Computed values

crystal, symmetry, case, method, remark, CBM effective mass [m₀]
4H-GeC, P63mc, -, LDA, -, 0.36
Sr2GaSbSe5, Cmc21, -, r2SCAN+rVV10, -, 0.25
La4Sc3InO12, P-1, -, r2SCAN, -, 1.97
Ca4Bi2O, I4/mmm, -, HSE06, -, 0.24
Cs3Mo2O8H, C2/m, -, r2SCAN, -, 4.10
ZnInAsSe, R3m, -, r2SCAN, -, 0.06
BaZrO3, I4/mcm, strained +2.25% in shear between [100] and [001], WC, doubtful: the result may have an error that comes from the set-up or the analysis, 0.50
Cs2NaBP2, C2/m, -, r2SCAN+rVV10, -, 0.57
CsLiAgCl3, Cmcm, -, r2SCAN+rVV10, -, 0.44
CaEuAl3O7, P21, -, r2SCAN, -, 25.00
CO2, Pbcn, at 1.5 GPa, r2SCAN+D3(BJ), -, 0.73
BaP2S6, C2/c, -, r2SCAN+rVV10, -, 1.30
CdPb2HgS3Se, Pm, -, EV93, -, 0.57
BaYCrO4, Pnma, -, r2SCAN+U, -, 5.20
C23H34O3, P1, -, r2SCAN+rVV10, -, 22.00
C13H8ClNO4, Cc, -, r2SCAN+rVV10, -, 7.20
Pr2(CN2)NBr, Cmmm, -, r2SCAN, -, 0.71
HgP2, Pna21, -, r2SCAN, -, 0.52
CdInAlTe4, I-4, -, r2SCAN, -, 0.17
Rb4SnO3, Cc, -, r2SCAN+rVV10, -, 2.00
AgBiNiF6, P-31c, -, r2SCAN+U, -, 1.70
PbP2O6, C2/m, -, r2SCAN, -, 0.62
KInS2, Pna21, -, PBEsol, -, 0.31
Sn2HfPbO6, R3, -, TM, -, 1.67